Simulation summary

According to PBEsol+DMFT, TaV2C2 [R-3m] has a Sommerfeld coefficient γ of 7.660 mJ/(mol K²).
According to r2SCAN+rVV10, glassy Zn–Mg–Hf–In–O (20.6 at.% Zn, 12.5 at.% Mg, 9.4 at.% Hf, 2.2 at.% In and 55.3 at.% O) (remark: a learned potential made the glass) has a vibrational entropy at 300 K of 2.55 k_B per atom and an E_ZPE of 63.3 meV per atom.